First-principles data

1. columbite-(Mn) (MnNb₂O₆): r2SCAN+U electric field gradient (EFG) Vzz at manganese nuclei 1.37 ×10²¹ V/m², η of the EFG at Mn 0.37, magnitude of CQ(Mn) 10.9 MHz, Mn NQR frequency ν_NQR (highest line) 3.19 MHz, electric field gradient (EFG) Vzz at niobium nuclei 6.87 ×10²¹ V/m², η of the EFG at Nb 0.23
2. ZrFe₄P₂ (P4₂/mnm, no. 136): DFT (r2SCAN) electric field gradient (EFG) Vzz at phosphorus nuclei -0.44 ×10²¹ V/m², η of the EFG at P 0.46